Q: What does DFT-r2SCAN give for triclinic FrAm(SeO4)2 [P-1]?
A: The unit cell volume is 244.1 Å³, the number of formula units Z is 1 and the volume per atom is 20.34 Å³.

Q: What does MACE-MPA-0 (machine-learned potential) give for Zr3AuC [Cmcm]?
A: The volume of the unit cell (Z = 4) is 363.4 Å³.

Q: What does DFT-r2SCAN give for orthorhombic intermetallic BaLaPd2 [Pmmn]?
A: The unit-cell volume (Z = 2) is 226.8 Å³.

Q: What does DFT-r2SCAN give for tetragonal cobalt germanide Co4Ge5 [P-4c2]?
A: The unit-cell volume (Z = 4) is 493.9 Å³.

Q: What does DFT-r2SCAN give for tetragonal hafnium titanium boride HfTi2B4 [P-4m2]?
A: The unit-cell volume is 72.10 Å³, the number of formula units Z is 1 and the volume per atom is 10.30 Å³.

Q: What does B3LYP give for cubic barium thorium tin oxide Ba16ThSn15O48 [Fm-3m]?
A: The unit cell volume (320 atoms) is 4730 Å³.

Q: What does DFT-r2SCAN give for tetragonal intermetallic FeCoNi2 [I4/mmm]?
A: The unit cell volume (8 atoms) is 86.87 Å³.

Task: estimate the DFT-r2SCAN result for Sc2InN3 [I4/mmm].
Answer: conventional cell volume 141.8 Å³, number of formula units Z 2 and volume per atom 11.82 Å³

Q: What does DFT-HSE06 give for monoclinic zinc beryllium sulfide ZnBe4S5 [C2]?
A: The cell volume is 612.4 Å³, the number of atoms in the cell is 40 and the volume per atom is 15.31 Å³.

Q: What does PBE+D3 give for InGa2N2Sb [P3m1]?
A: The volume of the unit cell (6 atoms) is 104.8 Å³.

Task: estimate the DFT-PBE result for hexagonal thallium lutetium oxide TlLuO2 [P6_3/mmc].
Answer: unit cell volume (Z = 2) 132.6 Å³ and volume per atom 16.58 Å³

Task: estimate the DFT-PBE result for matlockite-type CaHBr.
Answer: cell volume (Z = 2) 133.4 Å³ and volume per atom 22.23 Å³

Q: What does DFT-PBEsol give for rhombohedral intermetallic Cu3Ni2AgIn2 [R3m]?
A: The volume of the conventional unit cell (hexagonal axes, 24 atoms) is 334.5 Å³.

Task: estimate the r2SCAN+U+rVV10 result for Lu2NiMnO6 [P21/c].
Answer: cell volume V (Z = 2) 208.6 Å³

Task: estimate the DFT-PBEsol result for hexagonal intermetallic UPtIn [P-62m].
Answer: conventional cell volume 188.4 Å³, number of formula units Z 3 and volume per atom 20.93 Å³

Q: What does r2SCAN+D4 give for (H3O)Cl5 [Cm]?
A: The unit-cell volume (18 atoms) is 334.8 Å³.

Task: estimate the PET-OMAD-S (machine-learned potential) result for MgSiP2O8 [C2/m].
Answer: unit-cell volume (Z = 2) 241.6 Å³ and volume per atom 10.07 Å³

Task: estimate the PET-OMAD-S (machine-learned potential) result for Ba3CaS4 [Cmmm].
Answer: unit cell volume 473.1 Å³ and number of formula units Z 2

Task: estimate the DFT-PBEsol result for rhombohedral K3Ag3SbAs [R3m].
Answer: unit cell volume (hexagonal axes) 682.7 Å³ and number of atoms in the cell 24

Q: What does DFT-HSE06 give for tetragonal strontium mercury indium germanide SrHgIn2Ge [I4mm]?
A: The cell volume is 268.7 Å³ and the number of formula units Z is 2.

Q: What does DFT-r2SCAN give for monoclinic hafnium zirconium iodide HfZrI8 [P2]?
A: The cell volume is 441.7 Å³, the number of formula units Z is 1 and the volume per atom is 44.17 Å³.

Task: estimate the DFT-PBE result for tetragonal PbTiO2S [P4/mmm].
Answer: volume of the conventional unit cell (Z = 1) 78.60 Å³

Task: estimate the r2SCAN+rVV10 result for Ti2NbIn [P42/mmc].
Answer: unit cell volume (Z = 2) 144.3 Å³

Task: estimate the MS2 result for beta-tridymite SiO2.
Answer: volume of the unit cell (Z = 4) 202.4 Å³

Task: estimate the r2SCAN+rVV10 result for monoclinic indium niobium oxide InNb3O9 [C2/c].
Answer: unit-cell volume 898.6 Å³ and number of formula units Z 4

Task: estimate the SevenNet-0 (machine-learned potential) result for tetragonal intermetallic Fe3Co3Ni4 [P4mm].
Answer: unit cell volume (Z = 1) 109.4 Å³ and volume per atom 10.94 Å³

Task: estimate the DFT-PBEsol result for tetragonal intermetallic HfAg8 [I4/mmm].
Answer: unit cell volume (18 atoms) 308.4 Å³

Q: What does DFT-r2SCAN give for rhombohedral strontium mercury oxide Sr2HgO3 [R-3m]?
A: The unit cell volume (hexagonal axes) is 344.0 Å³ and the number of atoms in the cell is 18.

Q: What does DFT-r2SCAN give for rhombohedral CaBi2TeSe3 [R3m]?
A: The unit cell volume (hexagonal axes, Z = 3) is 645.1 Å³ and the volume per atom is 30.72 Å³.

Q: What does DFT-PBEsol give for CuAu-I ordered InGaAs2 [P-4m2]?
A: The volume of the conventional unit cell is 101.6 Å³ and the number of formula units Z is 1.

Task: estimate the DFT-PBEsol result for monoclinic Sr2Sb2O2Te3 [C2/m].
Answer: cell volume 476.1 Å³ and number of atoms in the cell 18

Task: estimate the DFT-HSE06 result for tetragonal platinum cobalt nickel germanide PtCoNi2Ge2 [P4mm].
Answer: volume of the conventional unit cell (6 atoms) 75.94 Å³